{"compound": "SrAuAs", "space_group": "P6₃/mmc", "method": "r²SCAN", "absorptive part of the interband relative permittivity at 3 eV": 12, "absorptive part of the interband relative permittivity at 5 eV": 6.1}
{"compound": "TiW(100) [Fd3̄m] [bcc (100)] on BaTiO₃(100) [P4mm]", "method": "r2SCAN+rVV10", "remark": "this method failed a lab check: work of separation", "work of separation per unit area [J m-2]": 2.84}
{"compound": "CdPb₂S₃", "space_group": "Immm", "system": "biaxial ε∥ = +0.8%, (001) plane", "method": "GW (G₀W₀@r2SCAN)", "computed energy band gap [eV]": 1.32}
{"compound": "YSc₃S₆", "space_group": "P2₁/m", "method": "HSE06+SOC", "intrinsic S(900 K) along the σ_max axis [μV K⁻¹]": 576, "thermoelectric power of the undoped crystal along its second-best conducting axis at 900 K [μV K⁻¹]": -509}
{"compound": "MnCoGe", "space_group": "P3m1", "system": "dilute B_Ge center", "method": "r²SCAN", "dissolution enthalpy under solute-saturated conditions [eV]": 0.31, "solute-induced volume change [Å³ per solute atom]": -7.2}
{"compound": "UAu2", "space_group": "P6/mmm", "method": "r²SCAN", "plasma frequency ωp [eV]": 2.80, "root-mean-square Fermi velocity [×10⁵ m/s]": 4.04, "interconnect figure of merit ρλ [×10⁻¹⁶ Ω m²]": 30.7, "minimum plasma frequency [eV]": 2.39, "maximum Drude plasma frequency [eV]": 3.47, "ρλ product along the best axis [×10⁻¹⁶ Ω m²]": 20.4}
{"compound": "PtAg5", "space_group": "Cmmm", "method": "r²SCAN", "partial DOS of Pt 5d states at EF per eV and Pt atom": 0.25, "partial DOS of Ag 4d states at EF per eV and Ag atom": 0.041}
{"compound": "Ir₃Zn₂Ga", "space_group": "Cmmm", "system": "(010)-oriented surface, 6.4 Å thick film", "method": "LDA", "WF [eV]": 5.22}
{"compound": "Ni₄SnGe", "space_group": "P2₁/m", "method": "r²SCAN", "formation energy [eV/atom]": -0.17}
{"compound": "Co21Ga2B6", "space_group": "Fm-3m", "system": "at 600 K", "method": "r²SCAN", "phonon frequency at which cumulative κ_lat reaches 50% of the total [cm^-1]": 71, "phonon frequency at which cumulative κ_lat reaches 90% of the total [cm^-1]": 204}
{"compound": "AgMnAs₂O₇", "space_group": "C2", "method": "r2SCAN+U", "shortest As–O bond length [Å]": 1.65, "shortest Mn–O bond length [Å]": 1.92, "shortest Ag–O bond length [Å]": 2.28}
{"compound": "Ta₆NbRu₂", "space_group": "C2/m", "method": "r²SCAN", "average Bader charge of Ta [e]": 0.33, "average Bader charge of Nb [e]": 0.66, "average Bader charge of Ru [e]": -1.32}
{"compound": "YBi₄S₇", "space_group": "Cm", "method": "r2SCAN+rVV10", "C44 [GPa]": 10.7, "C55 [GPa]": 17.2, "C66 [GPa]": 14.1, "C15 [GPa]": -1.0, "C25 [GPa]": 5.1, "C35 [GPa]": 1.8}
{"compound": "Ni₄Pt₅", "space_group": "P1", "method": "r²SCAN", "density of states at the Fermi level [per eV per atom]": 0.76}
{"compound": "Ti₃NbIn₂N₂", "space_group": "P3m1", "method": "PBEsol+DMFT at 600 K with a fixed double counting, paramagnetic", "DMFT bandgap Eg in the PM phase [eV]": 0.0, "effective mass enhancement from dynamical mean-field theory": 1.19, "Sommerfeld constant per formula unit calculated within DMFT [mJ/(mol K²)]": 15.6, "maximum root-mean-square z component of the instantaneous local moment in DMFT [μ_B]": 1.70, "largest long-lived local moment along one axis in paramagnetic DMFT [μ_B]": 0.15}
{"compound": "Cu₂InGaO₄", "space_group": "P3̄m1", "method": "r2SCAN+SOC", "remark": "The undoped crystal's own electrons and holes change the coefficient by 10 μV/K or more up to 10¹⁸ per cm³ at 600 K and up to 10¹⁹ at 900 K, and the second set's often at heavier doping and lower temperature too. Those values, of which some even have their sign reversed, hang on the gap, and on giving electrons and holes the same relaxation time. r2SCAN usually makes a gap too narrow. HSE06 gives these bands a gap of 1.86 eV", "thermoelectric power of the undoped crystal parallel to the a axis at 600 K [μV K⁻¹]": -322, "thermoelectric power of the undoped crystal parallel to the a axis at 900 K [μV K⁻¹]": -188, "intrinsic c-axis thermopower at 600 K [μV K⁻¹]": -599, "intrinsic c-axis thermopower at 900 K [μV K⁻¹]": -409}